Computed values

Task: estimate the DFT (PBEsol) result for Ti₃VC₂P₂ (P3m1, no. 156).
Answer: unit cell volume 94.62 Å³ and number of formula units Z 1

Q: What does HSE06 hybrid DFT give for Sr₂Ge₃Al (P6̄m2, no. 187)?
A: The unit cell volume is 152.6 Å³ and the number of formula units Z is 1.